DFT results

Q: What does GFN1-xTB (tight binding) give for InGa₃P₃Sb (R3m, rhombohedral)?
A: The lowest optical phonon frequency at Γ (imaginary shown as negative) is 32.98 cm⁻¹.

Q: What does PBEsol give for Fe₇Ga (I4/mmm, tetragonal)?
A: The lowest optical phonon frequency at Γ (imaginary shown as negative) is 152.9 cm⁻¹.

Q: What does r²SCAN give for BaMnAs (P4/nmm, tetragonal) (remark: doubtful: it relaxed to a cell whose proportions differ from the given one's by over 8%)?
A: The lowest optical phonon frequency at Γ (imaginary shown as negative) is 56.42 cm⁻¹.

Task: estimate the r²SCAN result for AlB₂P₂As (Imm2, orthorhombic) (P = 5 GPa).
Answer: lowest optical phonon frequency at Γ (imaginary shown as negative) 120.1 cm⁻¹

Q: What does HSE06 give for hexagonal HfB₂ (+1% uniaxial strain parallel to [1-100])?
A: The lowest optical phonon frequency at Γ (imaginary shown as negative) is 448.6 cm⁻¹.

Task: estimate the PET-OMat-S (machine-learned potential) result for HfTiCo2W2 (Imm2).
Answer: lowest optical phonon frequency at Γ (imaginary shown as negative) 63.53 cm⁻¹

Task: estimate the r2SCAN+D3(BJ) result for Sb₂O₃ (P2₁/c, monoclinic) ((010)-plane biaxial strain: -3.6%, cell clamped out of plane) (remark: doubtful: it relaxed to a cell whose proportions differ from the given one's by over 8%).
Answer: lowest optical phonon frequency at Γ (imaginary shown as negative) 10.34 cm⁻¹

Q: What does HSE06 give for AgAu₄Sn (F-43m, cubic)?
A: The lowest optical phonon frequency at Γ (imaginary shown as negative) is -45.43 cm⁻¹.

Q: What does PET-OMat-S (machine-learned potential) give for Y2Sc3In2N7 (R3m) (-3% biaxial strain in the (0001) plane)?
A: The lowest optical phonon frequency at Γ (imaginary shown as negative) is 62.60 cm⁻¹.

Q: What does LDA give for Ta₂CB (P-6m2, hexagonal)?
A: The lowest optical phonon frequency at Γ (imaginary shown as negative) is 173.2 cm⁻¹.

Q: What does r²SCAN give for B₂PAs (Pmc2₁, orthorhombic) (biaxial ε_∥ = -1.2%, (001) plane)?
A: The lowest optical phonon frequency at Γ (imaginary shown as negative) is 146.5 cm⁻¹.

Q: What does PBEsol give for CaAg₄P₂ (Cmmm, orthorhombic) (P = 2.5 GPa)?
A: The lowest optical phonon frequency at Γ (imaginary shown as negative) is 80.08 cm⁻¹.